Computed values

With PBEsol+DMFT, we obtain for Ni3Ag6InSb (Cm) an electronic specific heat coefficient of 21.43 mJ/(mol K²).
With r²SCAN, we obtain for AcCrOSe2 (C2/m) a hull distance of 0.0 meV atom⁻¹, a cohesive energy of the solid of 5.13 eV atom⁻¹, a density of states at the Fermi level of 0.08 per eV per atom, a Sommerfeld parameter γ from the bare DOS at EF of 0.95 mJ/(mol K²), a mass density of 7.41 g/cm3 and a formation energy per atom including spin-orbit coupling of -2.145 eV atom⁻¹.
With r²SCAN, we obtain for La6Ir2C (P2_1/c) a hull distance of 32 meV atom⁻¹, a cohesive energy of the solid of 5.56 eV atom⁻¹, a density of states at the Fermi level of 0.95 per eV per atom, a Sommerfeld parameter γ from the bare DOS at EF of 20.25 mJ/(mol K²), a mass density of 8.02 g/cm3 and a formation energy per atom including spin-orbit coupling of -0.498 eV atom⁻¹.
Calculations on Mg2Si (P4/nmm) with PBEsol yield a standard entropy at 298.15 K of 86.46 J/(mol K). When Mg2Si (Fm-3m) is measured, the standard entropy is 81.6 J/(mol K) (298 K).
With r²SCAN, we obtain for LaPd2Au2Zn (Cmmm) a hull distance of 52 meV atom⁻¹, a cohesive energy of the solid of 4.10 eV atom⁻¹, a density of states at the Fermi level of 0.42 per eV per atom, a Sommerfeld parameter γ from the bare DOS at EF of 5.88 mJ/(mol K²), a mass density of 11.7 g/cm3 and a formation energy per atom including spin-orbit coupling of -0.701 eV atom⁻¹.
With r²SCAN, we obtain for LaPdAuIn (R3m) a hull distance of 44 meV atom⁻¹, a cohesive energy of the solid of 4.25 eV atom⁻¹, a density of states at the Fermi level of 0.61 per eV per atom, a Sommerfeld parameter γ from the bare DOS at EF of 5.76 mJ/(mol K²), a mass density of 9.98 g/cm3 and a formation energy per atom including spin-orbit coupling of -0.796 eV atom⁻¹.
With r2SCAN+rVV10, we obtain for Mg2In5Bi5 (C2/m) a hull distance of 71 meV atom⁻¹, a cohesive energy of the solid of 2.51 eV atom⁻¹, a density of states at the Fermi level of 0.32 per eV per atom, a Sommerfeld parameter γ from the bare DOS at EF of 9.1 mJ/(mol K²), a mass density of 7.78 g/cm3 and a formation energy per atom including spin-orbit coupling of -0.033 eV atom⁻¹.
With r²SCAN, we obtain for LiPa8S17 (C2/m) a hull distance of 0.0 meV atom⁻¹, a cohesive energy of the solid of 5.85 eV atom⁻¹, a density of states at the Fermi level of 0.42 per eV per atom, a Sommerfeld parameter γ from the bare DOS at EF of 26.0 mJ/(mol K²), a mass density of 6.85 g/cm3 and a formation energy per atom including spin-orbit coupling of -1.906 eV atom⁻¹.
Calculations on CaThB8 (Cmmm) with r²SCAN yield a hull distance of 0.0 meV atom⁻¹, a cohesive energy of the solid of 6.32 eV atom⁻¹, a density of states at the Fermi level of 0.16 per eV per atom, a Sommerfeld parameter γ from the bare DOS at EF of 3.8 mJ/(mol K²), a mass density of 5.61 g/cm3 and a formation energy per atom including spin-orbit coupling of -0.564 eV atom⁻¹.
With r²SCAN, we obtain for CoPd2Pt6 (P-6m2) a hull distance of 73 meV atom⁻¹, a cohesive energy of the solid of 5.24 eV atom⁻¹, a density of states at the Fermi level of 1.11 per eV per atom, a Sommerfeld parameter γ from the bare DOS at EF of 23.49 mJ/(mol K²), a mass density of 17.74 g/cm3 and a formation energy per atom including spin-orbit coupling of -0.012 eV atom⁻¹.
Calculations on La2In3Sn (Pmm2) with r²SCAN yield a hull distance of 63 meV atom⁻¹, a cohesive energy of the solid of 3.72 eV atom⁻¹, a density of states at the Fermi level of 0.42 per eV per atom, a Sommerfeld parameter γ from the bare DOS at EF of 6.00 mJ/(mol K²), a mass density of 6.97 g/cm3 and a formation energy per atom including spin-orbit coupling of -0.670 eV atom⁻¹.
Calculations on Pd4Au3 (C2/m) with r²SCAN yield a hull distance of 99 meV atom⁻¹, a cohesive energy of the solid of 3.81 eV atom⁻¹, a density of states at the Fermi level of 0.77 per eV per atom, a Sommerfeld parameter γ from the bare DOS at EF of 12.67 mJ/(mol K²), a mass density of 14.72 g/cm3 and a formation energy per atom including spin-orbit coupling of -0.006 eV atom⁻¹.
With PBEsol+DMFT, we obtain for SrFeCoP2 (I-4m2) an electronic specific heat coefficient of 6.900 mJ/(mol K²).
Calculations on Sc2IrAuC (P4/mmm) with r²SCAN yield a hull distance of 82 meV atom⁻¹, a cohesive energy of the solid of 6.01 eV atom⁻¹, a density of states at the Fermi level of 0.26 per eV per atom, a Sommerfeld parameter γ from the bare DOS at EF of 3.05 mJ/(mol K²), a mass density of 10.02 g/cm3 and a formation energy per atom including spin-orbit coupling of -0.775 eV atom⁻¹.
Calculations on Mg4Bi2N (I4/mmm) with r²SCAN yield a hull distance of 55 meV atom⁻¹, a cohesive energy of the solid of 2.79 eV atom⁻¹, a density of states at the Fermi level of 0.36 per eV per atom, a Sommerfeld parameter γ from the bare DOS at EF of 6.02 mJ/(mol K²), a mass density of 6.17 g/cm3 and a formation energy per atom including spin-orbit coupling of -0.484 eV atom⁻¹.
Calculations on Mn2Fe4Ni (R-3m) with PBEsol+DMFT yield an electronic specific heat coefficient of 44.793 mJ/(mol K²).
Calculations on V2PtN (R-3m) with r²SCAN yield a hull distance of 90 meV atom⁻¹, a cohesive energy of the solid of 5.88 eV atom⁻¹, a density of states at the Fermi level of 0.62 per eV per atom, a Sommerfeld parameter γ from the bare DOS at EF of 5.88 mJ/(mol K²), a mass density of 11.08 g/cm3 and a formation energy per atom including spin-orbit coupling of -0.924 eV atom⁻¹.
With PBEsol, we obtain for ordered CdSe0.5Te0.5 (I-42d) a minimum optical phonon frequency ω_min at the Γ point (imaginary modes negative) of 37.11 1/cm, a directionally averaged linear coefficient of thermal expansion (CTE) at room temperature of 4.222 ppm/K, a mode-averaged Grüneisen parameter at room temperature of 0.455, a molar heat capacity at constant pressure and 300 K of 48.52 J/(mol K) and a standard entropy at 298.15 K of 91.04 J/(mol K).
Calculations on Ag6AuIn2 (C2/m) with r²SCAN yield a hull distance of 26 meV atom⁻¹, a cohesive energy of the solid of 2.90 eV atom⁻¹, a density of states at the Fermi level of 0.27 per eV per atom, a Sommerfeld parameter γ from the bare DOS at EF of 5.67 mJ/(mol K²), a mass density of 10.86 g/cm3 and a formation energy per atom including spin-orbit coupling of -0.079 eV atom⁻¹.
With PBEsol+DMFT, we obtain for TiMoIr4Ag2 (P-4m2) an electronic specific heat coefficient of 12.432 mJ/(mol K²).
Calculations on Sb2Po2S (R-3m) with r2SCAN+rVV10 yield a cohesive energy of the solid of 2.83 eV atom⁻¹, a density of states at the Fermi level of 0.001 per eV per atom, a Sommerfeld parameter γ from the bare DOS at EF of 0.015 mJ/(mol K²), a mass density of 7.41 g/cm3 and a formation energy per atom including spin-orbit coupling of -0.077 eV atom⁻¹.
With r2SCAN+DMFT at 600 K with a fixed double counting, we obtain for Ti4AlN2 (Cmcm) a magnetic-ion contribution to the states at the poorer edge of the DMFT gap (0 if there is no gap or a wide band sets it) of 0.00 % and an electronic heat capacity coefficient by DMFT of 9.1 mJ/(mol K²).
Calculations on Ba6NiRh (R-3) with r²SCAN yield a hull distance of 69 meV atom⁻¹, a cohesive energy of the solid of 2.86 eV atom⁻¹, a density of states at the Fermi level of 0.54 per eV per atom, a Sommerfeld parameter γ from the bare DOS at EF of 10.16 mJ/(mol K²) and a mass density of 4.31 g/cm3.
With PBEsol+DMFT, we obtain for CaRhAs (P2_13) an electronic specific heat coefficient of 1.722 mJ/(mol K²).
With r2SCAN+U, we obtain for RbV(HPO3)2 (Cmc2_1) a 50 K vibrational entropy of 20 J/(mol K), a 100 K vibrational entropy of 64 J/(mol K), a 200 K vibrational entropy of 143 J/(mol K), a 298 K vibrational entropy of 209 J/(mol K), a 600 K vibrational entropy of 358 J/(mol K) and a 1000 K vibrational entropy of 488 J/(mol K).
With r²SCAN, we obtain for Sc2Rh4ZnGa (P4/mmm) a hull distance of 0.0 meV atom⁻¹, a cohesive energy of the solid of 5.21 eV atom⁻¹, a density of states at the Fermi level of 0.32 per eV per atom, a Sommerfeld parameter γ from the bare DOS at EF of 6.00 mJ/(mol K²) and a mass density of 8.94 g/cm3.
Calculations on La4Ag3In (R-3m) with r²SCAN yield a hull distance of 12 meV atom⁻¹, a cohesive energy of the solid of 3.70 eV atom⁻¹, a density of states at the Fermi level of 0.86 per eV per atom, a Sommerfeld parameter γ from the bare DOS at EF of 16.32 mJ/(mol K²) and a mass density of 7.21 g/cm3.
Calculations on BaMg2Se3 (Immm) with r2SCAN+rVV10 yield a 50 K vibrational entropy of 31.2 J/(mol K), a 100 K vibrational entropy of 85.8 J/(mol K), a 200 K vibrational entropy of 168.6 J/(mol K), a 298 K vibrational entropy of 223.8 J/(mol K), a 600 K vibrational entropy of 325.8 J/(mol K) and a 1000 K vibrational entropy of 401.4 J/(mol K).
With PBEsol, we obtain for Ir2Ni (Immm) a minimum optical phonon frequency ω_min at the Γ point (imaginary modes negative) of 152.4 1/cm, a directionally averaged linear coefficient of thermal expansion (CTE) at room temperature of 7.064 ppm/K, a mode-averaged Grüneisen parameter at room temperature of 2.288, a molar heat capacity at constant pressure and 300 K of 74.10 J/(mol K) and a standard entropy at 298.15 K of 99.00 J/(mol K).
With PET-OMAD-S (machine-learned potential), we obtain for LiAlGe (F-43m) a directionally averaged linear coefficient of thermal expansion (CTE) at room temperature of 13.05 ppm/K, a mode-averaged Grüneisen parameter at room temperature of 1.108, a molar heat capacity at constant pressure and 300 K of 66.87 J/(mol K) and a standard entropy at 298.15 K of 75.90 J/(mol K).
Calculations on Li2ZnSiO4 (Pmn21) with r²SCAN yield a 50 K vibrational entropy of 4.8 J/(mol K), a 100 K vibrational entropy of 21.6 J/(mol K), a 200 K vibrational entropy of 68.8 J/(mol K), a 298 K vibrational entropy of 115.2 J/(mol K), a 600 K vibrational entropy of 226.4 J/(mol K) and a 1000 K vibrational entropy of 320.8 J/(mol K).
Calculations on BaRhIrO6 (P312) with r²SCAN yield a 50 K vibrational entropy of 26.1 J/(mol K), a 100 K vibrational entropy of 64.8 J/(mol K), a 200 K vibrational entropy of 136.8 J/(mol K), a 298 K vibrational entropy of 198.9 J/(mol K), a 600 K vibrational entropy of 333.0 J/(mol K) and a 1000 K vibrational entropy of 442.8 J/(mol K).